Calculated properties

compound & space group & method & result \\
\hline
tetragonal Th2Rh5Ge2 & P4/mmm, tetragonal & DFT-r2SCAN & resistivity times mean free path along worst axis 44.1 ×10⁻¹⁶ Ω m² \\
U2Pd2In & P4/mbm & DFT-r2SCAN & resistivity times mean free path along worst axis 24.0 ×10⁻¹⁶ Ω m² \\
orthorhombic Cr2MnCo & Pmmm, orthorhombic & DFT-r2SCAN & resistivity times mean free path along worst axis 25.4 ×10⁻¹⁶ Ω m²; spin polarisation of current 49 % \\
rhombohedral SrCa2Cu9 & R-3m, rhombohedral & DFT-r2SCAN & resistivity times mean free path along worst axis 17.6 ×10⁻¹⁶ Ω m² \\
rhombohedral NiRhO2 & R-3m, rhombohedral & r2SCAN+U & resistivity times mean free path along worst axis 21.7 ×10⁻¹⁶ Ω m²; spin polarisation of current 34 % \\
orthorhombic RhCuZn6 & Pmm2, orthorhombic & DFT-r2SCAN & resistivity times mean free path along worst axis 18.4 ×10⁻¹⁶ Ω m² \\
trigonal Hf4In2CN & P-3m1, trigonal & DFT-r2SCAN & resistivity times mean free path along worst axis 30.2 ×10⁻¹⁶ Ω m² \\
orthorhombic Ca6InGa2 & Immm, orthorhombic & DFT-r2SCAN & resistivity times mean free path along worst axis 38.3 ×10⁻¹⁶ Ω m²; spin polarisation of current -7 % \\
tetragonal SrRu2Ge2 & I4/mmm, tetragonal & DFT-r2SCAN & resistivity times mean free path along worst axis 28.9 ×10⁻¹⁶ Ω m² \\
monoclinic Pd2Ag3Au6 & C2/m, monoclinic & DFT-r2SCAN & resistivity times mean free path along worst axis 13.4 ×10⁻¹⁶ Ω m² \\
orthorhombic Rh2HfGe & Cmcm, orthorhombic & DFT-r2SCAN & resistivity times mean free path along worst axis 26.2 ×10⁻¹⁶ Ω m² \\
monoclinic IrPt5Zn6 & P2/m, monoclinic & DFT-r2SCAN & resistivity times mean free path along worst axis 13.9 ×10⁻¹⁶ Ω m² \\
tetragonal La6SnGe & P4/mmm, tetragonal & DFT-r2SCAN & resistivity times mean free path along worst axis 12.3 ×10⁻¹⁶ Ω m²; spin polarisation of current 1 % \\
monoclinic Na2Li3IrO6 & C2/m, monoclinic & DFT-r2SCAN & resistivity times mean free path along worst axis 86.6 ×10⁻¹⁶ Ω m²; spin polarisation of current 100 % \\
orthorhombic Y3GeC & Pnma, orthorhombic & DFT-r2SCAN & resistivity times mean free path along worst axis 56.5 ×10⁻¹⁶ Ω m²; spin polarisation of current 74 % \\
orthorhombic Zr3SnB & Cmcm, orthorhombic & DFT-r2SCAN & resistivity times mean free path along worst axis 30.0 ×10⁻¹⁶ Ω m² \\